We ran DFT-r2SCAN on FeHf2P [P2_1/m, monoclinic] and found that its elastic constant (C44) is 124 GPa, its elastic constant (C55) is 86.4 GPa, its elastic constant (C66) is 109 GPa, its elastic constant (C15) is -13.9 GPa, its elastic constant (C25) is 11.9 GPa and its elastic constant (C35) is -8.6 GPa.
When HfYF7 [P2_1, monoclinic] is calculated with DFT-r2SCAN, the elastic constant (C44) is 28.3 GPa, the elastic constant (C55) is 24.7 GPa, the elastic constant (C66) is 79.1 GPa, the elastic constant (C15) is 6.1 GPa, the elastic constant (C25) is 13.1 GPa and the elastic constant (C35) is -6.8 GPa.
We ran DFT-r2SCAN on Cr2B (dichromium boride) [C2/m, monoclinic] and found that its elastic constant (C11) is 553 GPa, its elastic constant (C12) is 187 GPa, its elastic constant (C13) is 201 GPa, its elastic constant (C22) is 488 GPa, its elastic constant (C23) is 179 GPa and its elastic constant (C33) is 531 GPa.
When YScIr4 [F-43m] is calculated with DFT-r2SCAN, the elastic constant (C11) is 311 GPa, the elastic constant (C12) is 180 GPa and the elastic constant (C44) is 113 GPa.
When Sn2Au2LaBa [P-3m1, trigonal] is calculated with DFT-r2SCAN, the elastic constant (C11) is 121 GPa, the elastic constant (C12) is 44.5 GPa, the elastic constant (C13) is 40.8 GPa, the elastic constant (C33) is 53.7 GPa, the elastic constant (C44) is 24.9 GPa and the elastic constant (C14) is 4.8 GPa.
We ran r2SCAN+rVV10 on C9H4FeN2O4 [P2_1/c, monoclinic] and found that its elastic constant (C44) is 14.3 GPa, its elastic constant (C55) is 30.4 GPa, its elastic constant (C66) is 30.1 GPa, its elastic constant (C15) is 24.4 GPa, its elastic constant (C25) is 7.0 GPa and its elastic constant (C35) is 32.0 GPa.
When AgPtLa2 [P2_1/m, monoclinic] is calculated with DFT-r2SCAN, the elastic constant (C11) is 79.3 GPa, the elastic constant (C12) is 66.9 GPa, the elastic constant (C13) is 51.8 GPa, the elastic constant (C22) is 90.6 GPa, the elastic constant (C23) is 62.3 GPa and the elastic constant (C33) is 77.6 GPa.
When AgGeSeS2 [C2/m] is calculated with r2SCAN+rVV10, the elastic constant (C46) is 4.2 GPa.
When Ca3Al4Si2 [C2/m] is calculated with DFT-r2SCAN, the elastic constant (C11) is 87.5 GPa, the elastic constant (C12) is 30.1 GPa, the elastic constant (C13) is 29.4 GPa, the elastic constant (C22) is 145 GPa, the elastic constant (C23) is 37.1 GPa and the elastic constant (C33) is 107 GPa.
We ran DFT-r2SCAN on Ta4ZrHf [F-43m, cubic] and found that its elastic constant (C11) is 174 GPa, its elastic constant (C12) is 138 GPa and its elastic constant (C44) is 23.1 GPa.
We ran DFT-r2SCAN on Mo2CuYO8 [P1, triclinic] and found that its elastic constant (C24) is 9.3 GPa, its elastic constant (C25) is 16.6 GPa, its elastic constant (C26) is -28.9 GPa, its elastic constant (C34) is 6.5 GPa, its elastic constant (C35) is -17.3 GPa and its elastic constant (C36) is -18.7 GPa.
We ran DFT-r2SCAN on Cu4Mg [I4/m, tetragonal] and found that its elastic constant (C16) is -30.4 GPa.
We ran DFT-r2SCAN on Gd2CuS2O14Te2 [P-1, triclinic] and found that its elastic constant (C45) is 6.7 GPa, its elastic constant (C46) is -3.7 GPa and its elastic constant (C56) is 2.7 GPa.
When Au2AgF8 [P2_1/c, monoclinic] is calculated with DFT-r2SCAN, the elastic constant (C46) is 2.0 GPa.
We ran r2SCAN+U on CrScZnO4 [Imma, orthorhombic] and found that its elastic constant (C11) is 274 GPa, its elastic constant (C12) is 105 GPa, its elastic constant (C13) is 135 GPa, its elastic constant (C22) is 308 GPa, its elastic constant (C23) is 140 GPa and its elastic constant (C33) is 258 GPa.
When RhSr3O6 [C2/m, monoclinic] is calculated with DFT-r2SCAN, the elastic constant (C44) is 47.9 GPa, the elastic constant (C55) is 56.5 GPa, the elastic constant (C66) is 1.8 GPa, the elastic constant (C15) is 9.0 GPa, the elastic constant (C25) is -14.7 GPa and the elastic constant (C35) is -22.0 GPa.
We ran DFT-r2SCAN on Zn5Mg5Ca2 [Pmmm, orthorhombic] and found that its elastic constant (C44) is 28.9 GPa, its elastic constant (C55) is 34.3 GPa and its elastic constant (C66) is 38.1 GPa.
We ran DFT-r2SCAN on Ti6Ni2N [C2/m] and found that its elastic constant (C46) is 8.0 GPa.
When In2SbSe [P4/mmm, tetragonal] is calculated with r2SCAN+rVV10, the elastic constant (C11) is 99.3 GPa, the elastic constant (C12) is 54.6 GPa, the elastic constant (C13) is 28.6 GPa, the elastic constant (C33) is 133 GPa, the elastic constant (C44) is 27.1 GPa and the elastic constant (C66) is 44.2 GPa.
When WTi3Bi6O18 [P1, triclinic] is calculated with DFT-r2SCAN, the elastic constant (C45) is 0.3 GPa, the elastic constant (C46) is -0.7 GPa and the elastic constant (C56) is -4.6 GPa.
We ran r2SCAN+rVV10 on Cr4SrSe8 [R-3m, rhombohedral] and found that its elastic constant (C11) is 92.3 GPa, its elastic constant (C12) is 33.4 GPa, its elastic constant (C13) is 21.7 GPa, its elastic constant (C33) is 43.1 GPa, its elastic constant (C44) is 15.0 GPa and its elastic constant (C14) is -8.4 GPa.
When HfNi2Ge [P6_3/mmc, hexagonal] is calculated with DFT-r2SCAN, the elastic constant (C11) is 319 GPa, the elastic constant (C12) is 146 GPa, the elastic constant (C13) is 110 GPa, the elastic constant (C33) is 295 GPa and the elastic constant (C44) is 91.3 GPa.
When Ga4Pt6Ca [P-6m2, hexagonal] is calculated with DFT-r2SCAN, the elastic constant (C11) is 242 GPa, the elastic constant (C12) is 143 GPa, the elastic constant (C13) is 138 GPa, the elastic constant (C33) is 218 GPa and the elastic constant (C44) is 57.5 GPa.
We ran DFT-r2SCAN on FeVTi2 [P4/mmm, tetragonal] and found that its elastic constant (C11) is 261 GPa, its elastic constant (C12) is 63.4 GPa, its elastic constant (C13) is 103 GPa, its elastic constant (C33) is 260 GPa, its elastic constant (C44) is 69.9 GPa and its elastic constant (C66) is 65.6 GPa.
When PtGeO4 [P2/m, monoclinic] is calculated with DFT-r2SCAN, the elastic constant (C44) is 150 GPa, the elastic constant (C55) is 251 GPa, the elastic constant (C66) is 137 GPa, the elastic constant (C15) is -45.8 GPa, the elastic constant (C25) is 63.1 GPa and the elastic constant (C35) is -35.7 GPa.
When CsAlO2 [Fd-3m] is calculated with DFT-r2SCAN, the elastic constant (C11) is 137 GPa, the elastic constant (C12) is 84.6 GPa and the elastic constant (C44) is 84.1 GPa.
When Mn2ZnBaF8 [P2/m, monoclinic] is calculated with r2SCAN+U, the elastic constant (C46) is 11.6 GPa.
We ran DFT-r2SCAN on MgP4 (magnesium tetraphosphide) [P2_1/c, monoclinic] and found that its elastic constant (C46) is -1.9 GPa.
We ran DFT-r2SCAN on TiVPt2 [P4/mmm] and found that its elastic constant (C11) is 295 GPa, its elastic constant (C12) is 182 GPa, its elastic constant (C13) is 152 GPa, its elastic constant (C33) is 387 GPa, its elastic constant (C44) is 137 GPa and its elastic constant (C66) is 186 GPa.
When Li2Rb2GeO4 [P-1, triclinic] is calculated with DFT-r2SCAN, the elastic constant (C11) is 111 GPa, the elastic constant (C12) is 19.8 GPa, the elastic constant (C13) is 34.8 GPa, the elastic constant (C22) is 93.0 GPa, the elastic constant (C23) is 34.5 GPa and the elastic constant (C33) is 60.4 GPa.
When Cu4Pt3Ni [Immm, orthorhombic] is calculated with DFT-r2SCAN, the elastic constant (C44) is 98.7 GPa, the elastic constant (C55) is 95.4 GPa and the elastic constant (C66) is 101 GPa.
When Ag7Mn [Fm-3m, cubic] is calculated with DFT-r2SCAN, the elastic constant (C11) is 122 GPa, the elastic constant (C12) is 90.6 GPa and the elastic constant (C44) is 46.0 GPa.